Simulation summary

Formula; Space group; Case; measured; Functional; Heat of formation [eV atom⁻¹]
ZrPtGe; No. 216; -; -; PET-OMAD-S (machine-learned potential); -1.04
CaCN2; Pnnm; -; CaCN2 (R-3m): formation enthalpy -84 kcal/mol (298 K); r2SCAN meta-GGA; -1.00
Mo3Re; No. 223; -; -; SevenNet-0 (machine-learned potential); -0.10
MgMn2O4; I41/amd; -; -; r2SCAN meta-GGA; -2.36
NbOs; No. 221; -; -; r2SCAN meta-GGA; -0.15
NbReSe4; No. 51; -; -; optB86b-vdW; -0.68
NaAcPo2; No. 141; -; -; HSE06 hybrid DFT; -1.38
NH3F; No. 166; -; -; optB86b-vdW; -0.85
SnSe; Pm-3m; -; SnSe (Pnma): formation enthalpy -88.7 kJ/mol, or -0.45966 eV/atom; HSEsol; -0.16
lithium magnesium borate; No. 15; -; -; r2SCAN meta-GGA; -2.71
BaBe2As2; No. 139; no spin; -; DFT (PBE); -0.63
Mg5TlGa2; No. 140; -; -; r2SCAN meta-GGA; -0.11
double perovskite Ba2CaTeO6; -; -; -; r2SCAN meta-GGA; -2.65
ZrTiC; R3m; -; -; DFT (PBEsol); -0.67
KNaBe2F6; No. 8; -; -; r2SCAN+rVV10; -3.35
Mn2CrO6; P-31m; -; -; r2SCAN meta-GGA; -2.01
Li2CaC6P; No. 156; -; -; r2SCAN+rVV10; -0.35
Pb4SeBr6; No. 44; -; -; r2SCAN+rVV10; -0.96
BeZnS2; No. 156; -; -; DFT-LDA; -1.01
LiBe4AlN4; C2/m; -; -; r2SCAN meta-GGA; -1.19
La3H2S2; No. 166; -; -; r2SCAN meta-GGA; -1.71
Na7Cu2Cl11; No. 2; -; -; r2SCAN meta-GGA; -1.64
lutetium trichloride; No. 12; -; formation enthalpy -2.45 eV/atom (298 K, critical evaluation of experiments); rev-vdW-DF2; -2.41
TbNi2B6; No. 71; -; -; r2SCAN meta-GGA; -0.41